compound  symmetry  theory  result
RhPt2Ga2  P-3m1  DFT-r2SCAN  conventional cell volume 77.12 Å³; number of atoms in the cell 5
GeCSi2O8  C2  DFT-r2SCAN  unit-cell volume (Z = 2) 280.5 Å³; volume per atom 11.69 Å³